DFT results

DFT-PBEsol run on C15 yttrium dialuminide (YAl2) finished: lowest ω_opt(Γ) (< 0 if imaginary) = 159.1 1/cm, linear CTE α_avg (300 K) = 11.29 ppm/K, average Grüneisen parameter at 300 K = 1.470, heat capacity at 300 K under constant pressure = 70.68 J/(mol K), entropy at 298.15 K = 84.33 J/(mol K)
PET-OMAD-S (machine-learned potential) run on calcite-type aluminum orthoborate (AlBO3) finished: lowest ω_opt(Γ) (< 0 if imaginary) = 268.4 1/cm, linear CTE α_avg (300 K) = 6.281 ppm/K, average Grüneisen parameter at 300 K = 1.227, heat capacity at 300 K under constant pressure = 72.45 J/(mol K), entropy at 298.15 K = 49.020 J/(mol K)
DFT-PBEsol run on monoclinic zirconia (ZrO2) (P2₁/c, No. 14), at 3 gigapascals finished: lowest ω_opt(Γ) (< 0 if imaginary) = 134.1 1/cm, linear CTE α_avg (300 K) = 5.570 ppm/K, average Grüneisen parameter at 300 K = 0.905, heat capacity at 300 K under constant pressure = 56.31 J/(mol K), entropy at 298.15 K = 49.20 J/(mol K) [measured: ZrO2 (P21/c) at ambient pressure: heat capacity 55.5 J/(mol K) (298 K, unstabilized); ZrO2 (monoclinic, P21/c) at ambient pressure: linear thermal expansion coefficient 8 10⁻⁶/K (298 to 1353 K); ZrO2 (α, P21/c) at ambient pressure: standard entropy 50.36 J/(mol K) (298 K)]
DFT-PBEsol run on germanium dioxide (GeO2) (Cc, No. 9) finished: lowest ω_opt(Γ) (< 0 if imaginary) = 38.07 1/cm, linear CTE α_avg (300 K) = 7.021 ppm/K, average Grüneisen parameter at 300 K = 0.273, heat capacity at 300 K under constant pressure = 53.79 J/(mol K), entropy at 298.15 K = 64.08 J/(mol K) [measured: GeO2 (amorphous, fused GeO2): linear thermal expansion coefficient 7.6 10⁻⁶/K; GeO2 (hexagonal, P3121): heat capacity 12.412 cal/(mol K) (298 K); GeO2 (phase not stated): standard entropy 55 J/(mol K) (298 K); GeO2 (rutile, P42/mnm): Grüneisen parameter 1.166 (293 K, thermal, from Hill average bulk modulus, ultrasonic pulse)]